## ordered Ba0.5Ca0.5Rh2 (space group F-43m, no. 216)
r2SCAN meta-GGA results
saturation magnetization: 0.11 T
spin polarization of the density of states at the Fermi level: -36 %

## Co6VTi5 (space group Immm, no. 71)
r2SCAN meta-GGA results
saturation magnetization: 0.51 T
spin polarization of the density of states at the Fermi level: 68 %

## AgSr2F6 (space group Cmce, no. 64)
r2SCAN meta-GGA results
saturation magnetization: 0.083 T

## CrCd2Rb3Cl9 (space group C2/m, no. 12)
r2SCAN+U+rVV10 results
saturation magnetization: 0.12 T